Simulation summary

* CaYMo2O8 (space group I-4): r2SCAN+U vibrational contribution to the free energy at 50 K 68 meV per atom, vibrational contribution to the free energy at 100 K 66 meV per atom, vibrational contribution to the free energy at 200 K 56 meV per atom, vibrational contribution to the free energy at 298 K 39 meV per atom, vibrational contribution to the free energy at 600 K -50 meV per atom, vibrational contribution to the free energy at 1000 K -222 meV per atom
* La2MnRh4Ge3 (space group P-4m2): r²SCAN average QTAIM charge of La 1.59 e, average QTAIM charge of Mn 0.64 e, average QTAIM charge of Rh -0.90 e, average QTAIM charge of Ge -0.08 e
* cadmium indium selenide (space group I-42m): HSE calculated minimum vertical gap between the valence and conduction bands 1.73 eV, calculated fundamental gap including spin–orbit effects 1.59 eV, calculated direct band gap with SOC 1.59 eV [lab value: CdIn2Se4 (pseudocubic, P-42m): smallest direct gap = 1.72 eV (300 K, optical); CdIn2Se4 (α, P-42m): band gap = 1.55 eV (indirect, photoconductivity)]
* Mg2Rh5InSi2 (space group P4/mbm): r²SCAN ΔE_f -0.74 eV per atom
* ordered ZnSe0.5S0.5 (space group P3m1), holes: HSE06+SOC maximum PF/τ at 300 K 5.5 ×10¹⁰ W/(m K² s), maximum PF/τ at 600 K 17 ×10¹⁰ W/(m K² s), maximum PF/τ at 900 K 34 ×10¹⁰ W/(m K² s)
* Ga2GeS (space group I-42d): r²SCAN compression modulus 65 GPa
* Ru3Zn2Si (space group Cmmm): SevenNet-l3i5 (machine-learned potential) (remark: without LO-TO splitting) ω_max(Γ) 306 cm^-1
* Ni4Pd5Ag (space group P4/mmm): r²SCAN average QTAIM charge of Ni 0.29 e, average QTAIM charge of Pd -0.25 e, average QTAIM charge of Ag 0.10 e